| compound | symmetry | theory | result |
|---|---|---|---|
| Sc4RhPt2 | R-3m | r²SCAN | interband contribution to ε$_2$ at 0.5 eV 19; interband contribution to ε$_2$ at 0.75 eV 29; interband contribution to ε$_2$ at 1 eV 32; interband contribution to ε$_2$ at 1.25 eV 35; interband contribution to ε$_2$ at 1.5 eV 25; interband contribution to ε$_2$ at 2 eV 13 |
| BaSrMgZn | F-43m | r²SCAN | interband contribution to ε$_2$ at 0.5 eV 65; interband contribution to ε$_2$ at 0.75 eV 39; interband contribution to ε$_2$ at 1 eV 18; interband contribution to ε$_2$ at 1.25 eV 13; interband contribution to ε$_2$ at 1.5 eV 12; interband contribution to ε$_2$ at 2 eV 12 |
| rhombohedral Zn$_2$In$_2$Ga$_{15}$ | No. 166 | r²SCAN | interband contribution to ε$_2$ at 0.5 eV 232; interband contribution to ε$_2$ at 0.75 eV 130; interband contribution to ε$_2$ at 1 eV 96; interband contribution to ε$_2$ at 1.25 eV 77; interband contribution to ε$_2$ at 1.5 eV 54; interband contribution to ε$_2$ at 2 eV 29 |
| orthorhombic LaNi$_4$Ga | No. 65 | r²SCAN | interband contribution to ε$_2$ at 0.5 eV 120; interband contribution to ε$_2$ at 0.75 eV 65; interband contribution to ε$_2$ at 1 eV 52; interband contribution to ε$_2$ at 1.25 eV 39; interband contribution to ε$_2$ at 1.5 eV 29; interband contribution to ε$_2$ at 2 eV 19 |
| monoclinic Ag$_2$AuZn$_7$ | No. 8 | r²SCAN | interband contribution to ε$_2$ at 3 eV 11; interband contribution to ε$_2$ at 5 eV 2.9 |
| monoclinic Y$_3$Mg$_7$ | No. 12 | r²SCAN | interband contribution to ε$_2$ at 0.5 eV 78; interband contribution to ε$_2$ at 0.75 eV 47; interband contribution to ε$_2$ at 1 eV 34; interband contribution to ε$_2$ at 1.25 eV 24; interband contribution to ε$_2$ at 1.5 eV 22; interband contribution to ε$_2$ at 2 eV 17 |
| cubic PdPtIn$_2$ | No. 225 | r²SCAN | interband contribution to ε$_2$ at 3 eV 10; interband contribution to ε$_2$ at 5 eV 7.2 |
| tetragonal MgPd$_7$Te$_2$ | No. 139 | r²SCAN | interband contribution to ε$_2$ at 3 eV 10; interband contribution to ε$_2$ at 5 eV 4.5 |
| tetragonal ScIr$_2$Zn | No. 123 | r²SCAN | interband contribution to ε$_2$ at 3 eV 10; interband contribution to ε$_2$ at 5 eV 13 |
| La3Pd3Ge | Imm2 | r²SCAN | interband contribution to ε$_2$ at 3 eV 10; interband contribution to ε$_2$ at 5 eV 7.0 |
| tetragonal Ca$_2$Sc$_4$P$_3$O$_2$ | No. 139 | r²SCAN | interband contribution to ε$_2$ at 0.5 eV 11; interband contribution to ε$_2$ at 0.75 eV 15; interband contribution to ε$_2$ at 1 eV 6.0; interband contribution to ε$_2$ at 1.25 eV 7.4; interband contribution to ε$_2$ at 1.5 eV 12; interband contribution to ε$_2$ at 2 eV 3.7 |
| NaCl-type HgTe | - | r²SCAN+rVV10 | interband contribution to ε$_2$ at 0.5 eV 5.5; interband contribution to ε$_2$ at 0.75 eV 1.3; interband contribution to ε$_2$ at 1 eV 2.2; interband contribution to ε$_2$ at 1.25 eV 2.2; interband contribution to ε$_2$ at 1.5 eV 2.6; interband contribution to ε$_2$ at 2 eV 30 |
| orthorhombic Ag$_3$BS$_4$ | No. 31 | r²SCAN | interband contribution to ε$_2$ at 3 eV 1.0; interband contribution to ε$_2$ at 5 eV 5.9 |
| orthorhombic AuSi | No. 63 | r²SCAN | interband contribution to ε$_2$ at 3 eV 18; interband contribution to ε$_2$ at 5 eV 7.4 |
| Pd9Au2In | P4/mmm | r²SCAN | interband contribution to ε$_2$ at 0.5 eV 119; interband contribution to ε$_2$ at 0.75 eV 53; interband contribution to ε$_2$ at 1 eV 37; interband contribution to ε$_2$ at 1.25 eV 30; interband contribution to ε$_2$ at 1.5 eV 23; interband contribution to ε$_2$ at 2 eV 16 |
| NiNSe | P21/c | r²SCAN+rVV10 | interband contribution to ε$_2$ at 0.5 eV 27; interband contribution to ε$_2$ at 0.75 eV 22; interband contribution to ε$_2$ at 1 eV 21; interband contribution to ε$_2$ at 1.25 eV 18; interband contribution to ε$_2$ at 1.5 eV 17; interband contribution to ε$_2$ at 2 eV 10 |
| orthorhombic W$_3$Mo | No. 63 | r²SCAN | interband contribution to ε$_2$ at 0.5 eV 29; interband contribution to ε$_2$ at 0.75 eV 31; interband contribution to ε$_2$ at 1 eV 23; interband contribution to ε$_2$ at 1.25 eV 19; interband contribution to ε$_2$ at 1.5 eV 20; interband contribution to ε$_2$ at 2 eV 25 |
| orthorhombic DyCd$_3$ | No. 63 | r²SCAN | interband contribution to ε$_2$ at 0.5 eV 62; interband contribution to ε$_2$ at 0.75 eV 46; interband contribution to ε$_2$ at 1 eV 32; interband contribution to ε$_2$ at 1.25 eV 30; interband contribution to ε$_2$ at 1.5 eV 23; interband contribution to ε$_2$ at 2 eV 15 |
| rhombohedral Sc$_2$In$_2$S | No. 166 | r²SCAN | interband contribution to ε$_2$ at 3 eV 12; interband contribution to ε$_2$ at 5 eV 4.6 |
| orthorhombic Mg$_2$RuB$_6$ | No. 55 | r²SCAN | interband contribution to ε$_2$ at 3 eV 11; interband contribution to ε$_2$ at 5 eV 8.9 |
| cubic YTaRu$_2$ | No. 225 | r²SCAN | interband contribution to ε$_2$ at 3 eV 17; interband contribution to ε$_2$ at 5 eV 12 |
| La3Pt4Al4 | Immm | r²SCAN | interband contribution to ε$_2$ at 3 eV 14; interband contribution to ε$_2$ at 5 eV 6.8 |
| Ta$_2$GaC MAX phase | - | r²SCAN | interband contribution to ε$_2$ at 3 eV 18; interband contribution to ε$_2$ at 5 eV 9.9 |
| Sc2AgGa3 | P3m1 | r²SCAN | interband contribution to ε$_2$ at 0.5 eV 9.2; interband contribution to ε$_2$ at 0.75 eV 20; interband contribution to ε$_2$ at 1 eV 24; interband contribution to ε$_2$ at 1.25 eV 32; interband contribution to ε$_2$ at 1.5 eV 32; interband contribution to ε$_2$ at 2 eV 25 |
| tetragonal Y$_2$Pt$_3$InGa$_4$ | No. 115 | r²SCAN | interband contribution to ε$_2$ at 0.5 eV 72; interband contribution to ε$_2$ at 0.75 eV 41; interband contribution to ε$_2$ at 1 eV 27; interband contribution to ε$_2$ at 1.25 eV 20; interband contribution to ε$_2$ at 1.5 eV 17; interband contribution to ε$_2$ at 2 eV 14 |
| rhombohedral MgCu$_4$Ge$_2$ | No. 166 | r²SCAN | interband contribution to ε$_2$ at 0.5 eV 53; interband contribution to ε$_2$ at 0.75 eV 44; interband contribution to ε$_2$ at 1 eV 25; interband contribution to ε$_2$ at 1.25 eV 28; interband contribution to ε$_2$ at 1.5 eV 24; interband contribution to ε$_2$ at 2 eV 15 |
| monoclinic BiSc$_4$TeSe$_2$ | No. 10 | r²SCAN | interband contribution to ε$_2$ at 3 eV 9.2; interband contribution to ε$_2$ at 5 eV 8.1 |
| monoclinic TiTaNb$_2$Mo | No. 11 | r²SCAN | interband contribution to ε$_2$ at 0.5 eV 156; interband contribution to ε$_2$ at 0.75 eV 80; interband contribution to ε$_2$ at 1 eV 52; interband contribution to ε$_2$ at 1.25 eV 31; interband contribution to ε$_2$ at 1.5 eV 21; interband contribution to ε$_2$ at 2 eV 20 |
| tetragonal Ti$_2$VZnN | No. 123 | r²SCAN | interband contribution to ε$_2$ at 3 eV 13; interband contribution to ε$_2$ at 5 eV 6.7 |
| hexagonal Y$_3$Mg$_3$PdCuAg | No. 174 | r²SCAN | interband contribution to ε$_2$ at 0.5 eV 99; interband contribution to ε$_2$ at 0.75 eV 59; interband contribution to ε$_2$ at 1 eV 30; interband contribution to ε$_2$ at 1.25 eV 20; interband contribution to ε$_2$ at 1.5 eV 21; interband contribution to ε$_2$ at 2 eV 16 |
| orthorhombic Li$_4$Si$_2$H | No. 65 | r²SCAN | interband contribution to ε$_2$ at 0.5 eV 1.9; interband contribution to ε$_2$ at 0.75 eV 2.1; interband contribution to ε$_2$ at 1 eV 2.2; interband contribution to ε$_2$ at 1.25 eV 1.8; interband contribution to ε$_2$ at 1.5 eV 1.8; interband contribution to ε$_2$ at 2 eV 3.9 |
| orthorhombic MgGaSnS$_4$ | No. 74 | r²SCAN | interband contribution to ε$_2$ at 0.5 eV 3.0; interband contribution to ε$_2$ at 0.75 eV 0.13; interband contribution to ε$_2$ at 1 eV 0.75; interband contribution to ε$_2$ at 1.25 eV 1.1; interband contribution to ε$_2$ at 1.5 eV 1.3; interband contribution to ε$_2$ at 2 eV 1.1 |